{"compound": "Cu₃POSe₃", "space_group": "Cm", "system": "free holes", "method": "HSE06 with spin–orbit coupling", "Seebeck coefficient S at T = 600 K and doping concentration 1e+18 cm⁻³ [uV/K]": 536, "Seebeck coefficient S at T = 600 K and doping concentration 1e+19 cm⁻³ [uV/K]": 340, "Seebeck coefficient S at T = 600 K and doping concentration 1e+20 cm⁻³ [uV/K]": 162, "Seebeck coefficient S at T = 600 K and doping concentration 1e+21 cm⁻³ [uV/K]": 61}
{"compound": "SiO₂", "space_group": "P2₁/c", "system": "free holes", "method": "HSE06 with spin–orbit coupling", "Seebeck coefficient S at T = 600 K and doping concentration 1e+18 cm⁻³ [uV/K]": 760, "Seebeck coefficient S at T = 600 K and doping concentration 1e+19 cm⁻³ [uV/K]": 562, "Seebeck coefficient S at T = 600 K and doping concentration 1e+20 cm⁻³ [uV/K]": 366, "Seebeck coefficient S at T = 600 K and doping concentration 1e+21 cm⁻³ [uV/K]": 185}
{"compound": "LaF3", "space_group": "P63cm", "system": "holes", "method": "r2SCAN with spin–orbit coupling", "Seebeck coefficient S at T = 600 K and doping concentration 1e+18 cm⁻³ [uV/K]": 760, "Seebeck coefficient S at T = 600 K and doping concentration 1e+19 cm⁻³ [uV/K]": 562, "Seebeck coefficient S at T = 600 K and doping concentration 1e+20 cm⁻³ [uV/K]": 366, "Seebeck coefficient S at T = 600 K and doping concentration 1e+21 cm⁻³ [uV/K]": 187}
{"compound": "CdSnSbP", "space_group": "I2₁2₁2₁", "system": "free holes", "method": "r2SCAN with spin–orbit coupling", "remark": "The undoped crystal's own electrons and holes change the coefficient by 10 μV/K or more up to 10¹⁸ per cm³ at 300 K, up to 10¹⁹ at 600 K and up to 10²⁰ at 900 K, and the second set's often at heavier doping and lower temperature too. Those values, of which some even have their sign reversed, hang on the gap, and on giving electrons and holes the same relaxation time. r2SCAN usually makes a gap too narrow. HSE06 gives these bands a gap of 0.28 eV", "Seebeck coefficient S at T = 600 K and doping concentration 1e+18 cm⁻³ [uV/K]": -38, "Seebeck coefficient S at T = 600 K and doping concentration 1e+19 cm⁻³ [uV/K]": 173, "Seebeck coefficient S at T = 600 K and doping concentration 1e+20 cm⁻³ [uV/K]": 163, "Seebeck coefficient S at T = 600 K and doping concentration 1e+21 cm⁻³ [uV/K]": 72}
{"compound": "Mg₃Te₂Se", "space_group": "Cc", "system": "free holes", "method": "r2SCAN with spin–orbit coupling", "Seebeck coefficient S at T = 600 K and doping concentration 1e+18 cm⁻³ [uV/K]": 677, "Seebeck coefficient S at T = 600 K and doping concentration 1e+19 cm⁻³ [uV/K]": 480, "Seebeck coefficient S at T = 600 K and doping concentration 1e+20 cm⁻³ [uV/K]": 288, "Seebeck coefficient S at T = 600 K and doping concentration 1e+21 cm⁻³ [uV/K]": 116}
{"compound": "CaPdF₆", "space_group": "R3̄", "system": "conduction-band electrons", "method": "HSE06 with spin–orbit coupling", "remark": "The electrons are so heavy that they may hop rather than move in bands, which the calculation assumes", "Seebeck coefficient S at T = 600 K and doping concentration 1e+18 cm⁻³ [uV/K]": -868, "Seebeck coefficient S at T = 600 K and doping concentration 1e+19 cm⁻³ [uV/K]": -670, "Seebeck coefficient S at T = 600 K and doping concentration 1e+20 cm⁻³ [uV/K]": -472, "Seebeck coefficient S at T = 600 K and doping concentration 1e+21 cm⁻³ [uV/K]": -273}
{"compound": "LiNbO₂", "space_group": "R3m", "system": "free holes", "method": "r2SCAN with spin–orbit coupling", "Seebeck coefficient S at T = 600 K and doping concentration 1e+18 cm⁻³ [uV/K]": 550, "Seebeck coefficient S at T = 600 K and doping concentration 1e+19 cm⁻³ [uV/K]": 353, "Seebeck coefficient S at T = 600 K and doping concentration 1e+20 cm⁻³ [uV/K]": 170, "Seebeck coefficient S at T = 600 K and doping concentration 1e+21 cm⁻³ [uV/K]": 61}
{"compound": "Mg₂ZnO₃", "space_group": "P3̄m1", "system": "free holes", "method": "HSE06 with spin–orbit coupling", "Seebeck coefficient S at T = 600 K and doping concentration 1e+18 cm⁻³ [uV/K]": 799, "Seebeck coefficient S at T = 600 K and doping concentration 1e+19 cm⁻³ [uV/K]": 601, "Seebeck coefficient S at T = 600 K and doping concentration 1e+20 cm⁻³ [uV/K]": 405, "Seebeck coefficient S at T = 600 K and doping concentration 1e+21 cm⁻³ [uV/K]": 225}
{"compound": "CsKNa₂Li₁₂Si₄O₁₆", "space_group": "I4/m", "system": "free holes", "method": "HSE06 with spin–orbit coupling", "Seebeck coefficient S at T = 600 K and doping concentration 1e+18 cm⁻³ [uV/K]": 775, "Seebeck coefficient S at T = 600 K and doping concentration 1e+19 cm⁻³ [uV/K]": 577, "Seebeck coefficient S at T = 600 K and doping concentration 1e+20 cm⁻³ [uV/K]": 379, "Seebeck coefficient S at T = 600 K and doping concentration 1e+21 cm⁻³ [uV/K]": 184}
{"compound": "Sr₃Ta₆Si₄O₂₆", "space_group": "P6̄2m", "system": "free holes", "method": "HSE06 with spin–orbit coupling", "remark": "The holes are so heavy that they may hop rather than move in bands, which the calculation assumes", "Seebeck coefficient S at T = 600 K and doping concentration 1e+18 cm⁻³ [uV/K]": 802, "Seebeck coefficient S at T = 600 K and doping concentration 1e+19 cm⁻³ [uV/K]": 604, "Seebeck coefficient S at T = 600 K and doping concentration 1e+20 cm⁻³ [uV/K]": 405, "Seebeck coefficient S at T = 600 K and doping concentration 1e+21 cm⁻³ [uV/K]": 200}
{"compound": "BaP3", "space_group": "P21/c", "system": "electrons", "method": "HSE06 with spin–orbit coupling", "Seebeck coefficient S at T = 600 K and doping concentration 1e+18 cm⁻³ [uV/K]": -731, "Seebeck coefficient S at T = 600 K and doping concentration 1e+19 cm⁻³ [uV/K]": -532, "Seebeck coefficient S at T = 600 K and doping concentration 1e+20 cm⁻³ [uV/K]": -335, "Seebeck coefficient S at T = 600 K and doping concentration 1e+21 cm⁻³ [uV/K]": -146}
{"compound": "K₄BeAs₂", "space_group": "R3̄m", "system": "free holes", "method": "r2SCAN with spin–orbit coupling", "remark": "The undoped crystal's own electrons and holes change the coefficient by 10 μV/K or more up to 10¹⁸ per cm³ at 900 K, and the second set's often at heavier doping and lower temperature too. Those values hang on the gap, and on giving electrons and holes the same relaxation time. r2SCAN usually makes a gap too narrow. HSE06 gives these bands a gap of 1.55 eV; The holes are so heavy that they may hop rather than move in bands, which the calculation assumes", "Seebeck coefficient S at T = 600 K and doping concentration 1e+18 cm⁻³ [uV/K]": 811, "Seebeck coefficient S at T = 600 K and doping concentration 1e+19 cm⁻³ [uV/K]": 613, "Seebeck coefficient S at T = 600 K and doping concentration 1e+20 cm⁻³ [uV/K]": 414, "Seebeck coefficient S at T = 600 K and doping concentration 1e+21 cm⁻³ [uV/K]": 212}